Computed values

DFT-r2SCAN run on Sm₂Ni₃Si₅ (Ibam) finished: lightness (L*) = 75, colour parameter a* = 0.00, CIELAB b* (+ yellow, − blue) = 1, C*ab = 1
DFT-r2SCAN run on SrMg₈Al₄ (I4/mmm) finished: shear modulus G = 30.7 GPa, Young modulus = 75.7 GPa, Poisson's coefficient ν = 0.23, ρ = 2.27 g cm⁻³, bulk modulus = 47.4 GPa, universal elastic anisotropy index = 0.11
r2SCAN + SOC run on MgBeSe₂ (I4̄2d), conduction electrons finished: 300 K Seebeck coefficient when doped to 1e+18 carriers per cubic centimeter = -372 uV/K, 300 K Seebeck coefficient when doped to 1e+19 carriers per cubic centimeter = -185 uV/K, 300 K Seebeck coefficient when doped to 1e+20 carriers per cubic centimeter = -55 uV/K
DFT-HSE06 run on NaTlFe2Br8 (C2/m) finished: calculated min. direct gap = 2.85 eV, calculated Eg^SOC = 2.74 eV
DFT-r2SCAN run on YHfIr (Pnma) finished: imaginary dielectric function ε2 (interband only) at 3 eV = 14, imaginary dielectric function ε2 (interband only) at 5 eV = 12
DFT-HSE06 run on Li₂CuAsS₄ (I4̄) finished: calculated bandgap energy = 2.4 eV
DFT-r2SCAN run on TaWRh₆ (P4/mmm) finished: shear modulus G = 171 GPa, Young modulus = 432 GPa, Poisson's coefficient ν = 0.26, ρ = 14.3 g cm⁻³, bulk modulus = 300 GPa, universal elastic anisotropy index = 0.28
DFT-r2SCAN run on Ti₂GaN (R3m) finished: N(EF) = 0.43 per eV per atom
DFT-HSE06 run on Tl₂ZnBr₄ (P2₁/m) finished: calculated bandgap energy = 4.2 eV
r2SCAN+rVV10 run on SnSbAs (P4/nmm) finished: volume = 25 A^3/atom
DFT-r2SCAN run on ScBeSi (P63/mmc) finished: enthalpy of formation = -0.6 eV/atom
r2SCAN with HSE06 band edges run on kesterite-type Ag₂ZnGeS₄, vacant Zn site (Va_{Zn}) finished: (2+/0) defect level above the top of the valence band = 0.23 eV, (2+/0) defect level below the bottom of the conduction band = 1.92 eV
r2SCAN+rVV10 shifted to the HSE06 gap run on C₈H₁₀F₂N₆O₃ (P1̄) finished: refractive index extrapolated to infinite wavelength = 1.76, electronic contribution to the dielectric constant = 3.11, refractive index at a wavelength of 589 nm = 1.81, static electronic birefringence = 0.523, birefringence Δn at 589 nm = 0.593, Abbe number (νd) = 20
r2SCAN+rVV10 run on rhombohedral RbTmS₂(0001) on top of trigonal MgAl₂C₂(0001) finished: interface separation energy = 0.128 J/m2, shortest interatomic distance across the interface = 4.43 Å, interface dipole Δ = -0.513 eV
DFT-r2SCAN run on YbZnSn (P6₃mc) finished: average partial charge on ytterbium by Bader partitioning = 1.30 e, average partial charge on zinc by Bader partitioning = -0.31 e, average partial charge on tin by Bader partitioning = -0.99 e
PET-OMat-S (machine-learned potential) run on SrPbCl4 (R-3m), 1 + 1 superlattice finished: G_VRH = 11.94 GPa, Hill-averaged Young's modulus = 32.20 GPa, Poisson's ratio (Voigt–Reuss–Hill average) = 0.349, longitudinal sound velocity vl (polycrystalline) = 3.525 km/s, aggregate shear-wave velocity VS = 1.699 km/s, Debye characteristic temperature from elastic data = 184.6 K
r2SCAN+rVV10 run on fcc Ag(110) on top of orthorhombic SrCaSi(001) (remark: this method failed a lab check: work of separation) finished: interface separation energy = 1.59 J/m2
DFT-HSE06 run on LuCuS₂ (P3m1), (202̄1) surface, terminated by S over Lu, from the bulk band edges finished: valence band maximum below the vacuum level = 5.8 eV
r2SCAN+rVV10 run on KGeH (P21/m) finished: F_vib including zero-point energy at 50 K = 80 meV atom⁻¹, F_vib including zero-point energy at 100 K = 76 meV atom⁻¹, F_vib including zero-point energy at 200 K = 58 meV atom⁻¹, F_vib including zero-point energy at 298 K = 32 meV atom⁻¹, F_vib including zero-point energy at 600 K = -82 meV atom⁻¹, F_vib including zero-point energy at 1000 K = -285 meV atom⁻¹
optB88-vdW run on tantalum diboride (TaB₂) (P3̄m1), Ba substitutional on Ta (Ba_{Ta}), substitution level 1/18 (remark: doubtful: it includes the strain energy of another functional's geometry) finished: energy of substitution = 6.6 eV
DFT-r2SCAN run on CuNiSeS (R3m) finished: electron occupation of the 3d subshell per copper atom = 9.6, EF-referenced center of mass of the occupied Cu 3d partial DOS = -2.67 eV, electron occupation of the 3d subshell per nickel atom = 8.6, EF-referenced center of mass of the occupied Ni 3d partial DOS = -2.34 eV, electron occupation of the 4p subshell per selenium atom = 4.6, EF-referenced center of mass of the occupied Se 4p partial DOS = -3.79 eV
r2SCAN shifted to the HSE06 gap run on Li6TeO6 (R-3) finished: direct absorption edge (α = 1 μm⁻¹) = 5.58 eV, calculated absorption edge offset above Eg = 0.53 eV, direct absorption edge (α = 10 μm⁻¹) = 6.01 eV, optical absorption coefficient for vertical transitions at a wavelength of 589 nm = 0.00 per μm, ideal solar conversion efficiency of a 0.5 micron thick PV cell without phonon-assisted absorption = 0.0 %
DFT-HSE06 run on beta-nickel hydroxide finished: electronic contribution to the dielectric constant = 3.16, refractive index n = 1.78, linear birefringence = 0.044, sub-bandgap reflectance = 0.079, αe = 3.78 Å³ per formula unit [experiment: refractive index = 1.76 (at 589 nm, in the basal plane)]
DFT-r2SCAN run on Y2Fe9Al8 (R-3m) finished: shear modulus G = 87.0 GPa, Young modulus = 211 GPa, Poisson's coefficient ν = 0.21, ρ = 5.37 g cm⁻³, bulk modulus = 121 GPa, universal elastic anisotropy index = 0.32